Computed values

According to r2SCAN meta-GGA, BiZnO3 [P-1] has an energy of formation of -1.2 eV/atom. According to r2SCAN meta-GGA, Co1 In2 Mg1 [No. 63] has a site moments (Mg) of -0.04 μB and a site moments (Co) of 1.29 μB. According to DFT (PBEsol), the (100) surface of Ca2AlF8 [C2/m] (13.1 Å film) has a work function of 7.5 eV. At the r2SCAN meta-GGA level, Ag1 Au2 Pt1 [No. 123] shows a unscreened plasma energy of free electrons of 6.77 eV, a least unscreened plasma energy over polarisations of 6.71 eV, a lowest plasmon of 22.02 eV, a plasmonic quality −ε1/ε2 at 633 nm of 0.49, a sunlight absorbed by an opaque piece of 34 % and a daylight through a 10 nm film of 30 %.